First-principles data

## inverse spinel CuFe2O4 [Imma]
PBE+U results
remark: of the electrons alone, at long wavelengths
refractive index n: 3.12
birefringence: 0.228

## NdMoO4Br [P-1], Nd vacancy, 2i site, fractional coordinates 0.14, 0.13, 0.73, growth regime where this defect forms most readily
r²SCAN with HSE06 band edges results
formation energy at the VBM for charge state +1: 5.36 eV
formation energy at the VBM for charge state 0: 6.04 eV
formation energy at the VBM for charge state -1: 6.25 eV
formation energy at the VBM for charge state -2: 7.66 eV
formation energy at the VBM for charge state -3: 9.29 eV

## La6GeAs2Te3 [C2/m]
r²SCAN+rVV10 results
germanium 4p band centre (filled states only, Fermi level at zero): -1.35 eV
per-atom electron population of the occupied As(4s) states: 1.5
arsenic 4s band centre (filled states only, Fermi level at zero): -10.52 eV
per-atom electron population of the occupied As(4p) states: 3.8
arsenic 4p band centre (filled states only, Fermi level at zero): -2.54 eV
per-atom electron population of the occupied Te(5s) states: 1.6

## Fr2SeBr4Cl2 [I4/mmm]
r²SCAN+rVV10 results
E_f: -1.2 eV atom⁻¹

## Ba3Y2O6 [Cmce]
DFT (r2SCAN) results
volume: 19 Å³/atom

## SrNiC2 [Amm2]
DFT (r2SCAN) results
44 component of the elastic stiffness tensor in Voigt notation: 113 GPa
55 component of the elastic stiffness tensor in Voigt notation: 54.8 GPa
66 component of the elastic stiffness tensor in Voigt notation: 52.0 GPa

## BaMg2Si2 [P4/nmm]
DFT (r2SCAN) results
interband part of Im ε(ω) at a photon energy of 0.5 eV: 22
interband part of Im ε(ω) at a photon energy of 0.75 eV: 5.9
interband part of Im ε(ω) at a photon energy of 1 eV: 5.9
interband part of Im ε(ω) at a photon energy of 1.25 eV: 7.7
interband part of Im ε(ω) at a photon energy of 1.5 eV: 11
interband part of Im ε(ω) at a photon energy of 2 eV: 15

## Ni4Zn5 [I4/mmm]
DFT (r2SCAN) results
interband part of Im ε(ω) at a photon energy of 0.5 eV: 98
interband part of Im ε(ω) at a photon energy of 0.75 eV: 44
interband part of Im ε(ω) at a photon energy of 1 eV: 26
interband part of Im ε(ω) at a photon energy of 1.25 eV: 20
interband part of Im ε(ω) at a photon energy of 1.5 eV: 17
interband part of Im ε(ω) at a photon energy of 2 eV: 14

## AuSb2F12 [P-1]
hybrid DFT (HSE06) results
calculated min. direct gap: 3.23 eV
calculated band gap with SOC: 3.06 eV

## SrMgPO4F [C2/c]
hybrid DFT (HSE06) results
bulk modulus B0: 95 GPa

## 71SiO2–29MgO glass (mol%)
r²SCAN+rVV10 results
remark: a learned potential made the glass
vibrational specific heat (harmonic, T = 500 K): 0.999 J g⁻¹ K⁻¹
vibrational specific heat (harmonic, T = 600 K): 1.06 J g⁻¹ K⁻¹

## InMo3Se3 [P6_3/m]
r²SCAN + spin-orbit coupling results
remark: The undoped crystal's own electrons and holes change the coefficient by 10 μV/K or more up to 10²⁰ per cm³ at 300 K, up to 10²⁰ at 600 K and up to 10²⁰ at 900 K, and the second set's often at heavier doping and lower temperature too. Those values, of which some even have their sign reversed, hang on the overlap, and on giving electrons and holes the same relaxation time. r2SCAN can close a real gap. HSE06 gives these bands no gap
intrinsic σ/τ along the a axis at 300 K: 0.47 ×10¹⁸ per Ω m s
intrinsic σ/τ along the a axis at 600 K: 0.48 ×10¹⁸ per Ω m s
intrinsic σ/τ along the a axis at 900 K: 0.60 ×10¹⁸ per Ω m s
ratio of c-axis electrical conductivity to relaxation time at 300 K without doping: 180 ×10¹⁸ per Ω m s
ratio of c-axis electrical conductivity to relaxation time at 600 K without doping: 200 ×10¹⁸ per Ω m s
ratio of c-axis electrical conductivity to relaxation time at 900 K without doping: 200 ×10¹⁸ per Ω m s

## Cu3Au-type PtNi3, +2% biaxial strain parallel to (110)
DFT (r2SCAN) results
mean density of states in a window of roughly ±0.2 eV centred on EF: 1.085 states/eV per atom
mean magnitude of the group velocity on the Fermi surface: 3.074 10⁵ m/s
spin polarisation in the vicinity of the Fermi level: -71.21 %
largest single-site spin moment (m_max): 0.916 μB
E_strained − E_unstrained: 9.452 meV atom⁻¹
mean in-plane stress σ∥ (positive = tensile): 6.931 GPa

## Be4Te3Se [I-42m], temperature: 900, bands: hse06, carriers: electrons, doping: 19
strained cells' stresses (r²SCAN+rVV10) results
P-wave modulus (AMSET input): 126 GPa

## BaSr2MgAs2O [I4mm]
TASK results
hole eff. mass (directional harmonic avg.): 0.541 m_0

## Mg2Nb2O7 [C2/m]
SevenNet-0 (machine-learned potential) results
remark: without LO-TO splitting
highest Γ-point phonon frequency: 891 cm^-1

## Gd2MgO4 [P6_3/mmc]
DFT (r2SCAN) results
total magnetic moment per atom: 0.0 μB per atom

## Rb3CeY2S6 [C2/m]
r²SCAN+rVV10 results
⟨V_Bader⟩(Rb): 27.5 Å³
⟨V_Bader⟩(Ce): 20.4 Å³
⟨V_Bader⟩(Y): 14.8 Å³
⟨V_Bader⟩(S): 33.6 Å³

## LiAgGa2S4 [I-42m]
PET-OMat-S (machine-learned potential) results
volume: 21 Å³/atom

## Mn2Fe [I4/mmm]
DFT (r2SCAN) results
volume: 14 Å³/atom

## Cu3NbTe2Se2 [Cmm2]
r²SCAN+rVV10 results
phonon free energy at 50 K: 27 meV atom⁻¹
phonon free energy at 100 K: 22 meV atom⁻¹
phonon free energy at 200 K: 0.0 meV atom⁻¹
phonon free energy at 298 K: -33 meV atom⁻¹
phonon free energy at 600 K: -179 meV atom⁻¹
phonon free energy at 1000 K: -431 meV atom⁻¹

## ZrMoSe4 [Cm]
HSE03 results
calculated electronic band gap: 0.3 eV

## Na4ZnAs2 [R-3m]
PET-MAD-S 1.6 (machine-learned potential) results
lowest Γ-point phonon frequency excluding acoustic modes (imaginary reported as negative): 33.61 cm^-1
isotropic average of the lattice thermal conductivity tensor at 300 K: 1.703 W/m·K
lattice contribution to the thermal conductivity normal to the c axis at 300 K: 1.847 W/m·K
lattice thermal conductivity κL along c at 300 K: 1.415 W/m·K
Tr(κL)/3 at 300 K with zero isotopic mass variance: 1.707 W/m·K

## Ga2TeS [P-3m1], atomically thin sheet, 4-layer slab
HSE06+D3 results
cleavage energy: 0.2 J m⁻²